First-principles data

AlMo4 (I4/m, No. 87); HSE06; atomic volume 15.2 Å^3/atom
RbTlCaCl6 (P312, No. 149); r²SCAN+rVV10; atomic volume 32.1 Å^3/atom
Ag2Ga2Te3S (C2); r²SCAN+rVV10; atomic volume 27.6 Å^3/atom
Ni3C (R-3c, No. 167), (0001) plane strained biaxially by +2.4%; LDA; atomic volume 9.4 Å^3/atom
MgMn3SeSTe2 (Cm, No. 8); MACE-MPA-0 (machine-learned potential); atomic volume 28.7 Å^3/atom
stannite Cu2HgSiTe4 (I-42m), at 4 GPa; PBEsol; atomic volume 25.8 Å^3/atom
In0.25Fe0.75PO4 (Cmcm, No. 63), random-alloy phase; r²SCAN+U; atomic volume 11.2 Å^3/atom
Mg3CdZn2Te6 (Cm, No. 8); PET-MAD-S 1.6 (machine-learned potential); atomic volume 32.1 Å^3/atom